| Formula | Space group | Theory | Result |
|---|---|---|---|
| W2S3Te | P3m1, no. 156 | PBE+D3(BJ) | unit cell volume 113.4 Å³; number of formula units Z 1; volume per atom 18.90 Å³ |
| Cu2AgPd3 | P-3m1, no. 164 | HSE06 | unit cell volume 86.87 Å³; number of atoms in the cell 6; volume per atom 14.48 Å³ |
| monoclinic AlGaO3 | - | PET-MAD-S 1.6 (machine-learned potential) | unit cell volume 200.2 Å³; number of atoms in the cell 20 |
| CsK | Cmcm | PBE | unit cell volume (8 atoms) 760.6 Å³ |
| Ta5Sn | Cmmm | PET-OMAD-S (machine-learned potential) | unit cell volume (12 atoms) 216.7 Å³ |
| In2Ga2As2PSb | P2, no. 3 | PBEsol | unit cell volume 208.8 Å³; number of atoms in the cell 8 |
| Pt2Mo | P6/mmm, no. 191 | PBEsol | unit cell volume (3 atoms) 45.26 Å³; volume per atom 15.09 Å³ |
| PbIr2Ge | P-6m2, no. 187 | r²SCAN+SOC | unit cell volume (Z = 1) 74.55 Å³ |
| Li3TaO4 | I-43m | PBEsol | unit cell volume (Z = 8) 591.7 Å³ |
| TiSiO4 | P63mc, no. 186 | r²SCAN+rVV10 | unit cell volume 244.7 Å³; number of atoms in the cell 12; volume per atom 20.39 Å³ |
| GaScMgO4 | R3m, no. 160 | SevenNet-l3i5 (machine-learned potential) | unit cell volume (hexagonal axes) 243.6 Å³; number of formula units Z 3; volume per atom 11.60 Å³ |
| Au2GeSe3 | Imm2, no. 44 | PET-MAD-S 1.6 (machine-learned potential) | unit cell volume (Z = 2) 300.2 Å³ |